Simulation summary

| formula | symmetry | method | unit cell volume [Å³] | number of atoms in the cell |
|---|---|---|---|---|
| β-Nb2C | P-31m | MACE-MPA-0 (machine-learned potential) | 127.8 | 9 |